{"formula": "MgPd3Sn", "sg": "No. 15", "xc": "r²SCAN", "real part of the dielectric function at 633 nm": -7.7, "imaginary dielectric function ε_2(633 nm)": 9.0}
{"formula": "BaRhGe", "sg": "No. 129", "xc": "r2SCAN+rVV10", "reflectance at 450 nm [%]": 37, "reflectance at 550 nm [%]": 36, "reflectance at 633 nm [%]": 46, "reflectance at 650 nm [%]": 48}
{"formula": "SrCrF4", "sg": "No. 140", "xc": "r2SCAN+U", "band gap pressure coefficient [meV/GPa]": 10.2, "theoretical bandgap volume deformation potential α_V [eV]": -0.73, "theoretical V(∂E_g^dir/∂V) [eV]": 0.22, "log-log slope of magnetic moment versus volume": 0.03, "B [GPa]": 71.2}
{"formula": "Y2RuZn16", "sg": "No. 160", "xc": "r²SCAN", "density of electronic states at ε_F [per eV per atom]": 0.36}
{"formula": "UAu2Sn", "sg": "I4/mmm", "xc": "r²SCAN", "N(E_F) with SOC [per eV per atom]": 0.47}
{"formula": "Na3AsSe3", "sg": "No. 198", "xc": "r2SCAN+rVV10", "E_f [eV/atom]": -0.95}
{"formula": "YFeAl5", "sg": "No. 123", "xc": "r²SCAN", "average volume per atom [Å³ per atom]": 17.5}
{"formula": "Ti2W2CoAl7", "sg": "No. 44", "xc": "SevenNet-l3i5 (machine-learned potential)", "G_VRH [GPa]": 42.93, "E_Hill [GPa]": 117.5, "ν (Hill average)": 0.368, "polycrystalline P-wave velocity [km s⁻¹]": 5.570, "S-wave velocity of the polycrystalline material [km s⁻¹]": 2.543, "Debye temperature Θ_D from the average sound velocity [K]": 347.4}
{"formula": "Ba2Sn3O8", "sg": "No. 12", "case": "(001) biaxial strain, ε = -1.5%", "xc": "r2SCAN+D3(BJ)-ATM", "average volume per atom [Å³ per atom]": 15.9}
{"formula": "DyNbO4", "sg": "No. 88", "case": "interstitial H atom (H_{i})", "xc": "r2SCAN with HSE06 band edges", "remark": "4f levels left out", "(+/-) thermodynamic transition level above the valence band edge [eV]": 4.04, "(+/-) thermodynamic transition level below the conduction band edge [eV]": 1.42}
{"formula": "CsTl2TaSe4", "sg": "No. 121", "xc": "GGA-PBEsol", "compression modulus [GPa]": 19}
{"formula": "Sr2Sn", "sg": "No. 62", "case": "valence-band holes", "xc": "r2SCAN+SOC", "remark": "The undoped crystal's own electrons and holes change the coefficient by 10 μV/K or more up to 10¹⁸ per cm³ at 600 K and up to 10¹⁹ at 900 K, and the second set's often at heavier doping and lower temperature too. Those values, of which some even have their sign reversed, hang on the gap, and on giving electrons and holes the same relaxation time. r2SCAN usually makes a gap too narrow. HSE06 gives these bands a gap of 0.57 eV", "absolute Seebeck coefficient S(T = 600 K) at doping level N = 1e+18 cm⁻³ [μV K⁻¹]": 362, "absolute Seebeck coefficient S(T = 600 K) at doping level N = 1e+19 cm⁻³ [μV K⁻¹]": 363, "absolute Seebeck coefficient S(T = 600 K) at doping level N = 1e+20 cm⁻³ [μV K⁻¹]": 182, "absolute Seebeck coefficient S(T = 600 K) at doping level N = 1e+21 cm⁻³ [μV K⁻¹]": 66}